Crystal  Symmetry  Theory  Result
cesium tungsten arsenide (Cs6WAs4)  P6_3mc  r2SCAN+rVV10  electrons per atom (filled shells, Cs 5p) 5.9; band centre from the valence band top (filled shells, Cs 5p) -9.81 eV; electrons per atom (filled shells, W 5d) 4.8; band centre from the valence band top (filled shells, W 5d) -2.31 eV; electrons per atom (filled shells, As 4s) 1.7; band centre from the valence band top (filled shells, As 4s) -9.74 eV
C17H16N2O4  P-1  r2SCAN+rVV10  electrons per atom (filled shells, C 2p) 2.7; band centre from the valence band top (filled shells, C 2p) -4.95 eV; electrons per atom (filled shells, H 1s) 0.7; band centre from the valence band top (filled shells, H 1s) -5.62 eV; electrons per atom (filled shells, O 2p) 4.4; band centre from the valence band top (filled shells, O 2p) -3.94 eV
Ba2Co2Ge2C  P-1  r2SCAN  electrons per atom (filled shells, Ba 5p) 6.0; band centre from the Fermi level (filled shells, Ba 5p) -13.59 eV; electrons per atom (filled shells, Co 3d) 7.9; band centre from the Fermi level (filled shells, Co 3d) -1.94 eV; electrons per atom (filled shells, Ge 4s) 1.6; band centre from the Fermi level (filled shells, Ge 4s) -8.43 eV
CsV3O(PO4)(P2O7)2  Cm  r2SCAN+U  electrons per atom (filled shells, O 2p) 5.0; band centre from the valence band top (filled shells, O 2p) -4.18 eV
CaGaAl intermetallic  P6_3mc  r2SCAN  electrons per atom (filled shells, Ga 4s) 1.2; band centre from the Fermi level (filled shells, Ga 4s) -6.81 eV; electrons per atom (filled shells, Ga 4p) 2.7; band centre from the Fermi level (filled shells, Ga 4p) -2.59 eV; electrons per atom (filled shells, Al 3p) 2.4; band centre from the Fermi level (filled shells, Al 3p) -2.80 eV
barium gold tin silicide (BaAu2SnSi)  P4/nmm  r2SCAN  electrons per atom (filled shells, Sn 5p) 2.9; band centre from the Fermi level (filled shells, Sn 5p) -3.00 eV; electrons per atom (filled shells, Si 3p) 3.3; band centre from the Fermi level (filled shells, Si 3p) -3.15 eV
barium rhodium indium germanide (BaRhInGe)  P4/nmm  r2SCAN  electrons per atom (filled shells, In 5p) 2.2; band centre from the Fermi level (filled shells, In 5p) -2.37 eV; electrons per atom (filled shells, Ge 4s) 1.6; band centre from the Fermi level (filled shells, Ge 4s) -8.85 eV; electrons per atom (filled shells, Ge 4p) 3.1; band centre from the Fermi level (filled shells, Ge 4p) -2.99 eV
Sc6C3S  P2_1/m  r2SCAN  electrons per atom (filled shells, Sc 3d) 1.8; band centre from the Fermi level (filled shells, Sc 3d) -2.39 eV; electrons per atom (filled shells, C 2p) 3.5; band centre from the Fermi level (filled shells, C 2p) -2.38 eV; electrons per atom (filled shells, S 3p) 4.8; band centre from the Fermi level (filled shells, S 3p) -5.16 eV
Ti6AsN4  Cmcm  r2SCAN  electrons per atom (filled shells, N 2p) 4.2; band centre from the Fermi level (filled shells, N 2p) -5.53 eV
lanthanum platinum oxide (LaPtO3)  P2_1/m  r2SCAN  electrons per atom (filled shells, O 2p) 4.8; band centre from the Fermi level (filled shells, O 2p) -3.43 eV
BaAg2In intermetallic  P6_3/mmc  r2SCAN  electrons per atom (filled shells, Ba 5p) 6.0; band centre from the Fermi level (filled shells, Ba 5p) -14.22 eV; electrons per atom (filled shells, Ag 4d) 9.8; band centre from the Fermi level (filled shells, Ag 4d) -5.02 eV; electrons per atom (filled shells, In 5s) 1.5; band centre from the Fermi level (filled shells, In 5s) -5.70 eV
SnClF  Pnma  r2SCAN+rVV10  electrons per atom (filled shells, F 2p) 5.6; band centre from the valence band top (filled shells, F 2p) -4.47 eV
Ti6RuBi2 intermetallic  P-62m  r2SCAN  electrons per atom (filled shells, Ti 3d) 2.9; band centre from the Fermi level (filled shells, Ti 3d) -1.49 eV; electrons per atom (filled shells, Ru 4d) 7.4; band centre from the Fermi level (filled shells, Ru 4d) -2.96 eV; electrons per atom (filled shells, Bi 6s) 1.6; band centre from the Fermi level (filled shells, Bi 6s) -11.99 eV
Mg4Rh2In3 intermetallic  C2/m  r2SCAN  electrons per atom (filled shells, Rh 4d) 8.7; band centre from the Fermi level (filled shells, Rh 4d) -2.14 eV; electrons per atom (filled shells, In 5s) 1.4; band centre from the Fermi level (filled shells, In 5s) -5.85 eV; electrons per atom (filled shells, In 5p) 2.7; band centre from the Fermi level (filled shells, In 5p) -2.75 eV
Hf3NiAu2Zn3  P-62m  r2SCAN  electrons per atom (filled shells, Hf 5d) 3.3; band centre from the Fermi level (filled shells, Hf 5d) -2.55 eV; electrons per atom (filled shells, Ni 3d) 8.9; band centre from the Fermi level (filled shells, Ni 3d) -1.97 eV; electrons per atom (filled shells, Au 5d) 9.4; band centre from the Fermi level (filled shells, Au 5d) -5.88 eV
InMo4S8  F-43m  r2SCAN  electrons per atom (filled shells, In 5s) 0.9; band centre from the valence band top (filled shells, In 5s) -7.37 eV; electrons per atom (filled shells, In 5p) 1.6; electrons per atom (filled shells, Mo 4d) 5.1; band centre from the valence band top (filled shells, Mo 4d) -2.83 eV; electrons per atom (filled shells, S 3p) 4.4